DFT results

Compound, Space group, Method, Result
tetragonal TaPO5, P4/nmm, DFT-r2SCAN, cell volume (Z = 2) 166.4 Å³
orthorhombic BaSrZrTiO6, Pmmm, WC, cell volume (10 atoms) 133.1 Å³
monoclinic TaNbMo2, C2/m, AM05, cell volume 130.4 Å³; number of atoms in the cell 8; volume per atom 16.30 Å³
Li3Cu2Be, P4/mmm, DFT-r2SCAN, cell volume (6 atoms) 81.18 Å³